DFT results

Task: estimate the GGA-PBEsol result for RuWTa2 [Fm-3m, no. 225].
Answer: cell volume (16 atoms) 255.2 Å³

Q: What does GGA-PBEsol give for Pd3RuSi3Ge [Pm, no. 6]?
A: The cell volume (8 atoms) is 115.6 Å³.

Q: What does BLYP give for AlCuRu [Fmmm, no. 69]?
A: The cell volume (24 atoms) is 347.6 Å³.

Q: What does r2SCAN meta-GGA give for Al2PtRhTi2 [P-6m2, no. 187]?
A: The cell volume (6 atoms) is 89.46 Å³.

Task: estimate the HSE06+D3 result for In2O2NH2Cl [P21, no. 4].
Answer: cell volume 200.5 Å³ and number of formula units Z 2

Q: What does r2SCAN meta-GGA give for VW2Nb2C5 [P3m1, no. 156]?
A: The cell volume (10 atoms) is 106.4 Å³ and the volume per atom is 10.64 Å³.

Q: What does PET-MAD-S 1.6 (machine-learned potential) give for Al2In2P3Sb [R3m, no. 160]?
A: The cell volume (hexagonal axes) is 604.7 Å³ and the number of formula units Z is 3.

Task: estimate the HSE06 hybrid DFT result for ReHfBa2O6 [P4/mmm, no. 123].
Answer: cell volume (Z = 1) 138.4 Å³ and volume per atom 13.84 Å³